Calculated properties

Calculations on RhPt2Ga2(10-11) surface [P-3m1, trigonal] (8.8 Å film) with r²SCAN yield a surface energy of 1.54 J/m2. With r²SCAN, we obtain for CeMg2Ni9(01-12) surface [R-3m, rhombohedral] (top layer 3 Ni, then Mg) a surface energy of 1.97 J/m2.